DFT results

formula, symmetry, theory, remark, total spin moment [μB per formula unit]
CsEuInTe₃, Cmcm, r²SCAN+rVV10, -, 0.00
Cs₅NiO₄, Pbca, r²SCAN+U, the magnetic order is undecided, 3.0